Calculated properties

ZnSnN2 [P-4m2] | HSE06 hybrid DFT | cell volume: 53.72 Å³ | number of atoms in the cell: 4
Cs2CdSe2O6 [R-3m] | DFT (PBEsol) | cell volume (hexagonal axes, 33 atoms): 608.4 Å³ | volume per atom: 18.44 Å³
RhPt6Ag [P4/mmm] | r2SCAN meta-GGA | cell volume: 122.6 Å³ | number of formula units Z: 1
Sr2BiSbO2S3 [P1] | DFT (PBEsol) (remark: doubtful: it relaxed to a cell whose proportions differ from the given one's by over 8%) | cell volume (9 atoms): 195.2 Å³
BiTaC2 [P3m1] | DFT (PBE) | cell volume: 146.0 Å³ | number of atoms in the cell: 8
Y2RuZn3 [R-3m] | r2SCAN meta-GGA | cell volume (hexagonal axes): 326.3 Å³ | number of formula units Z: 3
Zr6C2ON3 [C2/m] | r2SCAN meta-GGA | cell volume: 298.8 Å³ | number of formula units Z: 2
ZnSe | PET-OMat-S (machine-learned potential) | cell volume (8 atoms): 189.1 Å³
ZrTa3Si2 [Pmc21] | PET-MAD-S 1.6 (machine-learned potential) | cell volume: 200.7 Å³ | number of atoms in the cell: 12 | volume per atom: 16.73 Å³
In2S3 [R3m] | optB86b-vdW | cell volume (hexagonal axes, Z = 3): 360.9 Å³ | volume per atom: 24.06 Å³
InAlO3 [P63/mmc] | PET-OMAD-S (machine-learned potential) | cell volume: 109.4 Å³ | number of atoms in the cell: 10
BAlAsSb [Pmm2] | PBEsol+D3(BJ) | cell volume (Z = 1): 80.25 Å³ | volume per atom: 20.06 Å³
PdSnSe3 [P21/m] | optB88-vdW | cell volume: 244.5 Å³ | number of formula units Z: 2
Sr2SnZr3O9 [P4/mmm] | DFT (PBEsol) | cell volume (15 atoms): 211.7 Å³
Ba4P2O [Cmce] | r²SCAN+rVV10 | cell volume: 880.0 Å³ | number of atoms in the cell: 28
ordered GaTe0.5Se0.5 [R3m] | r²SCAN+D3(BJ)-ATM | cell volume (hexagonal axes): 332.3 Å³ | number of atoms in the cell: 12
AlTe2 [P-1] | HSE06+D3 | cell volume: 201.8 Å³ | number of atoms in the cell: 6
ordered LaIr2Sn0.5Ge1.5 [P-4m2] | r2SCAN meta-GGA | cell volume (10 atoms): 194.1 Å³
MnPt12Cu3 [P4/mmm] | r2SCAN meta-GGA | cell volume (16 atoms): 233.0 Å³
FePtAl2 [P4/mmm] | DFT (PBEsol) | cell volume: 50.83 Å³ | number of formula units Z: 1
spinel CdGa2O4 [Fd-3m] | GFN1-xTB (tight binding) | cell volume (56 atoms): 688.3 Å³ | volume per atom: 12.29 Å³
B2 TiCo [Pm-3m] | vdW-DF2 | cell volume (2 atoms): 28.04 Å³
HgBS [P-3m1] | r²SCAN+rVV10 | cell volume: 104.6 Å³ | number of atoms in the cell: 6
Ta2VC3 [I4/mmm] | PET-OMat-S (machine-learned potential) | cell volume (12 atoms): 127.7 Å³